Calculated properties

Calculations on ScPt₂Si in Cmcm with r2SCAN yield a spin polarization P of the electric current (P < 0 for minority spin) of 0.00 %, a minimum directional plasma frequency of 2.87 eV, a maximum plasma frequency over all directions of 5.00 eV, a resistivity × mean free path (ρλ) of 22.5 10⁻¹⁶ Ω m², a ρ × λ (best axis) of 13.2 10⁻¹⁶ Ω m² and a resistivity–mean free path product along the least favorable axis of 35.4 10⁻¹⁶ Ω m².

Calculations on Cu₃In in P6₃/mmc with r2SCAN yield a spin polarization P of the electric current (P < 0 for minority spin) of 0.00 %, a minimum directional plasma frequency of 7.96 eV, a maximum plasma frequency over all directions of 8.36 eV, a resistivity × mean free path (ρλ) of 8.3 10⁻¹⁶ Ω m², a ρ × λ (best axis) of 7.7 10⁻¹⁶ Ω m² and a resistivity–mean free path product along the least favorable axis of 8.7 10⁻¹⁶ Ω m².

Calculations on MoTcB in Cmcm with r2SCAN yield a spin polarization P of the electric current (P < 0 for minority spin) of 0.00 %, a minimum directional plasma frequency of 4.89 eV, a maximum plasma frequency over all directions of 6.94 eV, a resistivity × mean free path (ρλ) of 7.1 10⁻¹⁶ Ω m², a ρ × λ (best axis) of 5.7 10⁻¹⁶ Ω m² and a resistivity–mean free path product along the least favorable axis of 11.6 10⁻¹⁶ Ω m².

Calculations on Li₃Ag₂ in P4/mmm with r2SCAN+rVV10 yield a spin polarization P of the electric current (P < 0 for minority spin) of 0.00 %, a √⟨v_F²⟩ of 9.12 10⁵ m/s, a minimum directional plasma frequency of 6.38 eV, a resistivity × mean free path (ρλ) of 11.8 10⁻¹⁶ Ω m², a ρ × λ (best axis) of 11.3 10⁻¹⁶ Ω m² and a resistivity–mean free path product along the least favorable axis of 12.8 10⁻¹⁶ Ω m².

With r2SCAN, we obtain for Sr2Cu5Al5 in Cmmm a spin polarization P of the electric current (P < 0 for minority spin) of 0.00 %, a minimum directional plasma frequency of 4.39 eV, a maximum plasma frequency over all directions of 5.27 eV, a resistivity × mean free path (ρλ) of 14.4 10⁻¹⁶ Ω m², a ρ × λ (best axis) of 13.1 10⁻¹⁶ Ω m² and a resistivity–mean free path product along the least favorable axis of 16.2 10⁻¹⁶ Ω m².

With r2SCAN, we obtain for GaTa₄Se₈ in F-43m a spin polarization P of the electric current (P < 0 for minority spin) of 0.00 %, a minimum directional plasma frequency of 1.28 eV, a maximum plasma frequency over all directions of 1.28 eV, a resistivity × mean free path (ρλ) of 48.2 10⁻¹⁶ Ω m², a ρ × λ (best axis) of 48.2 10⁻¹⁶ Ω m² and a resistivity–mean free path product along the least favorable axis of 48.2 10⁻¹⁶ Ω m².